Simulation summary

With r2SCAN+U, we obtain for Sr2CrWO6 double perovskite (I4/m, tetragonal) a density of 6.93 g/cm³.